DFT results

orthorhombic Mo2CrIr5 (No. 38)
functional: DFT-r2SCAN
shortest Cr–Ir distance: 2.66 Å
shortest Mo–Ir distance: 2.68 Å
nearest-neighbour Ir–Ir distance: 2.69 Å